Computed values

PBE+rVV10L gives a two-dimensional structure of InS (two layers, turned 180°, S over S) an adhesion energy between the two layers of 0.128 J/m2.